First-principles data

When trigonal Al2Y6SiS14 in P3, trigonal is calculated with r2SCAN (remark: without LO-TO splitting), the highest-frequency Γ mode without LO–TO splitting is 539 1/cm.

When Mg 2p in orthorhombic MgB7 in Imma, orthorhombic (reference: magnesium, in space group 194) is calculated with r2SCAN, the core-level binding energy referenced to the VBM is 49.85 eV, the core-level shift is 0.35 eV, the core-level shift in the initial-state approximation is -0.76 eV and the core-hole screening contribution to the binding energy shift is 1.11 eV.

When aluminate sodalite WAl6Ca4O16 in I-43m, cubic is calculated with r²SCAN0, the enthalpy of formation is -3.21 eV atom⁻¹.

We ran r²SCAN+rVV10 on orthorhombic PuCuKTe3 in Cmcm, orthorhombic and found that its enthalpy of formation is -0.99 eV atom⁻¹.

We ran r2SCAN on NiAg4 in Immm (on the lattice of AuAg4) and found that its elastic-constant Debye temperature TD is 185.8 K.

We ran AM05 on trigonal CrVC in P3m1, trigonal (on the lattice of HfCrC) and found that its DOS near EF (about ±0.2 eV) is 0.612 states/eV per atom and its average Fermi velocity is 2.821 10⁵ m/s.

When orthorhombic Sn9In2Ba3 in Immm, orthorhombic is calculated with r2SCAN, the Ba 5d partial density of states at the Fermi level per eV per Ba atom is 0.30, the In 5s partial density of states at the Fermi level per eV per In atom is 0.12, the In 5p partial density of states at the Fermi level per eV per In atom is 0.22, the Sn 5s partial density of states at the Fermi level per eV per Sn atom is 0.075 and the Sn 5p partial density of states at the Fermi level per eV per Sn atom is 0.30.

We ran MACE-MPA-0 (machine-learned potential) on hexagonal Sn2Zr in P6422, hexagonal and found that its enthalpy of formation is -0.40 eV atom⁻¹.